First-principles data

## β-selenium(IV) oxide (Pmc2₁)
r2SCAN+rVV10 results
dω/dP of the highest-frequency phonon: -3.1 cm-1/GPa
Grüneisen parameter γ_i of the highest-wavenumber mode: -0.09
lowest mode gamma of vibrations at 50 cm-1 or higher: -0.12
volumetric elastic modulus: 27 GPa